formula  symmetry  functional  remark  energy of mixing from TiCrN2 and TiVN2 in the R-3m structure [meV/atom]
CrV2Ti3N6  C2/m, no. 12  r2SCAN+rVV10  doubtful: the reference from which the result counts may be unsound  0.413